Computed values

## CuAuZr₂ (space group Cmmm, no. 65)
PET-OMat-S (machine-learned potential) results
remark: without LO-TO splitting
ω_max(Γ): 211 1/cm

## Tl₂Au₄Si (space group C2/m, no. 12)
r2SCAN results
D_calc: 12.88 g/cm^3
energy relative to the most stable decomposition products: -3 meV per atom
cohesive energy of the solid: 3.30 eV per atom
DOS at the Fermi level: 0.25 per eV per atom

## V6WMo2 (space group Fmmm)
r2SCAN results
average volume of vanadium atoms by Bader partitioning: 12.4 Å^3
average volume of tungsten atoms by Bader partitioning: 18.0 Å^3
average volume of molybdenum atoms by Bader partitioning: 17.1 Å^3

## Ba2PdAuAl4 (space group Amm2)
r2SCAN results
calculated band gap with SOC: 0.00 eV

## β-(Al₀.₂₅Ga₀.₇₅)₂O₃/β-(Al₀.₇₅In₀.₂₅)₂O₃ interface on β-Ga₂O₃(2̄01)
a dielectric-dependent hybrid with spin–orbit coupling results
remark: this method failed a lab check: barrier for holes
hole barrier from β-(Al0.25Ga0.75)2O3 into β-(Al0.75In0.25)2O3: 0.0662 eV

## Rb3Au3Cl8 (space group C2/c)
r2SCAN+rVV10 results
stiffness coefficient c44: 10.8 GPa
stiffness coefficient c55: 9.0 GPa
stiffness coefficient c66: 6.6 GPa
stiffness coefficient c15: -0.2 GPa
stiffness coefficient c25: -3.8 GPa
stiffness coefficient c35: 0.1 GPa

## Fr2PBr5 (space group I4mm)
r2SCAN+rVV10 shifted to the HSE06 gap results
photon energy at which the direct absorption coefficient reaches 1 μm⁻¹: 3.38 eV
calculated onset–gap separation (E_onset − E_gap): 0.24 eV
photon energy at which the direct absorption coefficient reaches 10 μm⁻¹: 3.42 eV
direct absorption coefficient at 589 nm: 0.00 per μm
photovoltaic efficiency limit of a 0.5 μm film from direct optical transitions: 1.7 %

## NaBa3Y3Si6O20 (space group Ama2)
r2SCAN shifted to the HSE06 gap results
static index of refraction (electronic only): 1.67
ε_∞: 2.80
n(589 nm): 1.69
long-wavelength birefringence: 0.009
birefringence at 589 nm: 0.009
Abbe number V_d: 64

## LuNaTe₂ (space group P3̄m1, no. 164)
r2SCAN+rVV10 results
ΔH_f: -1.48 eV per atom

## PbSiGe₂ (space group Pmm2, no. 25)
r2SCAN results
remark: without LO-TO splitting
ω_max(Γ): 343 1/cm

## ZnAu₂Ti (110) surface (space group Fm3̄m, no. 225), ZnAu2Ti-terminated, with ZnAu2Ti beneath
r2SCAN results
half the trace of the surface stress tensor (tensile positive): 2.1 N/m

## Mo₅VB₄ (space group P4/m, no. 83)
r2SCAN results
imaginary part of the interband dielectric function at 3 eV: 19
imaginary part of the interband dielectric function at 5 eV: 14